First-principles data

ScBO₃ in No. 62 | r²SCAN | volume of the unit cell 205.4 Å³ | number of formula units Z 4
Al3P2As in Pmn21 | r²SCAN | cell volume V (Z = 2) 254.9 Å³
LaSc5O9 in Cm | r²SCAN | cell volume V 360.5 Å³ | number of atoms in the cell 30
Sn₅Si₈C in No. 160 | r²SCAN | unit cell volume (hexagonal axes, Z = 3) 992.2 Å³